Crystal, Space group, Theory, Result
Ag₃Bi₃S₈Zr, R3̄m, r²SCAN, "conventional cell volume (hexagonal axes, 45 atoms) 1044 Å³"
Au3Ag4, Immm, r²SCAN, unit cell volume (14 atoms) 243.4 Å³
Ca₂IrNiO₆, C2/m, r²SCAN, unit cell volume 226.0 Å³; number of formula units Z 2
Co₄Pd, R3̄m, r²SCAN, unit cell volume (hexagonal axes) 176.6 Å³; number of formula units Z 3